Simulation summary

| Compound | Symmetry | Method | Result |
|---|---|---|---|
| Sr3OS2 | P-3m1 | SevenNet-l3i5 (machine-learned potential) | cell volume 144.8 Å³; number of formula units Z 1; volume per atom 24.14 Å³ |
| wurtzite BeO | P63mc | mBEEF | unit cell volume (4 atoms) 27.44 Å³ |
| 3R-CaGe2 | - | DFT (r2SCAN) | unit-cell volume (hexagonal axes) 215.0 Å³; number of formula units Z 3 |
| BaO | F-43m | SevenNet-0 (machine-learned potential) | volume of the unit cell 224.3 Å³; number of atoms in the cell 8; volume per atom 28.04 Å³ |
| K2Mo2O7 | P-1 | r2SCAN0 | volume of the unit cell 347.4 Å³; number of atoms in the cell 22 |
| PtPdAgSb | F-43m | AM05 | unit cell volume (16 atoms) 267.3 Å³; volume per atom 16.71 Å³ |
| ZnCd2Al2S6 | P1 | DFT (PBEsol) | unit-cell volume (Z = 1) 248.5 Å³ |
| AgSbV2O6 | R3 | DFT (PBE) | cell volume (hexagonal axes, 30 atoms) 396.8 Å³; volume per atom 13.23 Å³ |
| ordered Hf0.5Zr0.5Mo2 | F-43m | hybrid DFT (HSE06) | conventional cell volume 430.3 Å³; number of atoms in the cell 24 |
| Ta2In3 | P4/m | DFT (PBEsol) | cell volume 195.1 Å³; number of formula units Z 2 |
| In3S4 | C2/m | BEEF-vdW | unit-cell volume (14 atoms) 338.8 Å³ |
| C15 ZrZn2 | - | DFT (r2SCAN) | unit cell volume (Z = 8) 395.6 Å³ |
| Li3Ga3As4O12 | P2_12_12 | DFT (r2SCAN) | conventional cell volume (44 atoms) 637.6 Å³; volume per atom 14.49 Å³ |
| Rh4Pt5Zn | P4/mmm | MACE-MPA-0 (machine-learned potential) | conventional cell volume (Z = 1) 148.1 Å³ |
| Li4(CN2)F2 | C2/m | hybrid DFT (HSE06) | cell volume V (18 atoms) 188.1 Å³; volume per atom 10.45 Å³ |
| ReO2I2 | I4/mmm | r2SCAN+rVV10 | volume of the unit cell 234.4 Å³; number of atoms in the cell 10 |
| Co3NiAl4 | Im-3m | MEAM (force field) | conventional cell volume 187.7 Å³; number of formula units Z 2 |
| PtSiCSn | R3m | DFT (LDA) | volume of the unit cell (hexagonal axes) 177.4 Å³; number of atoms in the cell 12 |
| KAu2F7 | C2/c | DFT (r2SCAN) | unit cell volume (Z = 4) 675.6 Å³ |
| KGe2V3O9 | P6_3/mmc | r2SCAN+U | conventional cell volume (Z = 2) 409.5 Å³ |
| eta-Mn3N2 | - | r2SCAN+rVV10 | volume of the unit cell 104.5 Å³; number of atoms in the cell 10; volume per atom 10.45 Å³ |
| Pb2HfTiO6 | R3m | DFT (PBEsol) | conventional cell volume (hexagonal axes) 393.2 Å³; number of formula units Z 3 |
| WRe4C2N | P-6m2 | DFT (r2SCAN) | volume of the unit cell (8 atoms) 89.68 Å³; volume per atom 11.21 Å³ |
| MoFeCoGe | F-43m | MACE-MPA-0 (machine-learned potential) | cell volume V 200.2 Å³; number of formula units Z 4 |
| clausthalite (PbSe) | - | TPSS | unit-cell volume (8 atoms) 235.9 Å³ |
| Ba3GdLuS6 | R-3c | r2SCAN+rVV10 | unit cell volume (hexagonal axes, 66 atoms) 1792 Å³ |
| Sn7S6Se | R-3 | PET-MAD-S 1.6 (machine-learned potential) | unit cell volume (hexagonal axes) 1061 Å³; number of formula units Z 3; volume per atom 25.25 Å³ |
| Nb4ZnPbC2 | P-6m2 | MACE-MPA-0 (machine-learned potential) | volume of the unit cell 126.1 Å³; number of atoms in the cell 8 |
| Ba4PC | P2/m | MACE-MPA-0 (machine-learned potential) | volume of the conventional unit cell (6 atoms) 271.7 Å³; volume per atom 45.28 Å³ |
| LaCuGa3 | I4mm | DFT (PBEsol) | conventional cell volume (Z = 2) 185.5 Å³; volume per atom 18.55 Å³ |
| ZrPd2Zn | P6_3/mmc | DFT (PBEsol) | unit cell volume (8 atoms) 132.7 Å³ |
| HfRuAl5 | P4/mmm | DFT (r2SCAN) | cell volume 116.9 Å³; number of formula units Z 1 |